Ba2CrNbO6 (P63/mmc), temperature: 300, mass of: Ba, mass: 300.0 | Boltzmann equation in r2SCAN+U, with Ba's mass set to 300 (remark: without scattering by spins) | r2SCAN+U phonon thermal conductivity in the b direction at room temperature from the Boltzmann transport equation with one element's atomic mass changed: 4.83 W m⁻¹ K⁻¹ | c-axis lattice thermal conductivity at room temperature from the Boltzmann transport equation in r2SCAN+U with the atomic mass of one element modified: 4.67 W m⁻¹ K⁻¹